{"compound": "orthorhombic SnAuBa", "space_group": "#44", "method": "r²SCAN", "density of states at the Fermi level [per eV per atom]": 0.27}
{"compound": "tetragonal MnYSi", "space_group": "#129", "method": "r²SCAN", "density of states at the Fermi level [per eV per atom]": 0.38}
{"compound": "monoclinic PtLa2Si2", "space_group": "#12", "method": "r²SCAN", "density of states at the Fermi level [per eV per atom]": 0.44}
{"compound": "hexagonal In9Fe2Ca", "space_group": "#191", "method": "r²SCAN", "density of states at the Fermi level [per eV per atom]": 0.34}
{"compound": "tetragonal Ga2In", "space_group": "#139", "method": "r²SCAN", "density of states at the Fermi level [per eV per atom]": 0.38}
{"compound": "orthorhombic Co6MnTi5", "space_group": "#65", "method": "r²SCAN", "density of states at the Fermi level [per eV per atom]": 0.46}
{"compound": "Ti5Co4Au", "space_group": "P4/mmm", "method": "r²SCAN", "density of states at the Fermi level [per eV per atom]": 0.64}
{"compound": "tetragonal AgCrSc2C", "space_group": "#123", "method": "r²SCAN", "density of states at the Fermi level [per eV per atom]": 0.38}
{"compound": "monoclinic U2MnLi3Se6", "space_group": "#12", "method": "r²SCAN", "density of states at the Fermi level [per eV per atom]": 0.20}
{"compound": "monoclinic InAg3Mg2", "space_group": "#15", "method": "r²SCAN", "density of states at the Fermi level [per eV per atom]": 0.23}
{"compound": "tetragonal Rh2CaSiP", "space_group": "#107", "method": "r²SCAN", "density of states at the Fermi level [per eV per atom]": 0.54}
{"compound": "cubic Co2MnMo", "space_group": "#225", "method": "r²SCAN", "density of states at the Fermi level [per eV per atom]": 0.30}
{"compound": "triclinic TcMo2Se4", "space_group": "#2", "method": "r²SCAN", "density of states at the Fermi level [per eV per atom]": 0.14}
{"compound": "rhombohedral Ti4PdS8", "space_group": "#166", "method": "r²SCAN", "density of states at the Fermi level [per eV per atom]": 0.39}
{"compound": "Sr3ReO6", "space_group": "P21/c", "method": "r²SCAN", "density of states at the Fermi level [per eV per atom]": 0.091}
{"compound": "hexagonal Co4UB", "space_group": "#191", "method": "r²SCAN", "density of states at the Fermi level [per eV per atom]": 1.02}
{"compound": "tetragonal Au3PtHf2", "space_group": "#99", "method": "r²SCAN", "density of states at the Fermi level [per eV per atom]": 0.23}
{"compound": "tetragonal Os2YbSi2", "space_group": "#139", "method": "r²SCAN", "density of states at the Fermi level [per eV per atom]": 1.11}
{"compound": "tetragonal ZnSr2SbO6", "space_group": "#87", "method": "r²SCAN", "density of states at the Fermi level [per eV per atom]": 0.54}
{"compound": "CePd2Ga2", "space_group": "P4/nmm", "method": "r²SCAN", "density of states at the Fermi level [per eV per atom]": 0.73}
{"compound": "orthorhombic Ag3YCa", "space_group": "#63", "method": "r²SCAN", "density of states at the Fermi level [per eV per atom]": 0.65}
{"compound": "cubic Ga12NiSc4", "space_group": "#229", "method": "r²SCAN", "density of states at the Fermi level [per eV per atom]": 0.23}
{"compound": "η-carbide-type Fe3Mo3N", "method": "r²SCAN", "density of states at the Fermi level [per eV per atom]": 0.78}
{"compound": "rhombohedral Sn4BaSb2", "space_group": "#166", "method": "r2SCAN+rVV10", "density of states at the Fermi level [per eV per atom]": 0.35}